Q: What does DFT-r2SCAN give for zinc sulfide (ZnS) (P63mc) (remark: signs depend on the cell's orientation)?
A: The ionic contribution to the Pockels coefficient r33 is -0.52 pm/V, the ionic contribution to the Pockels coefficient r51 is 0.27 pm/V and the ionic contribution to the Pockels coefficient r13 is 0.27 pm/V.

Q: What does DFT-r2SCAN give for Al5P3S3 (Pmm2) (remark: signs depend on the cell's orientation)?
A: The ionic contribution to the Pockels coefficient r23 is -0.32 pm/V, the ionic contribution to the Pockels coefficient r42 is -0.38 pm/V and the ionic contribution to the Pockels coefficient r33 is 0.09 pm/V.